First-principles data

When RbCu2H3 in Cmcm is calculated with r2SCAN, the conventional cell volume (Z = 4) is 377.3 Å³ and the volume per atom is 15.72 Å³.
When Ba2HfTiRh2P4 in C222 is calculated with PET-OMAD-S (machine-learned potential), the conventional cell volume (20 atoms) is 412.6 Å³.
We ran PBEsol on HfTi2C3 in I4/mmm and found that its conventional cell volume is 129.0 Å³ and its number of atoms in the cell is 12.
When Cs4Cl3F in Pm-3m is calculated with LDA, the conventional cell volume is 290.3 Å³, the number of atoms in the cell is 8 and the volume per atom is 36.28 Å³.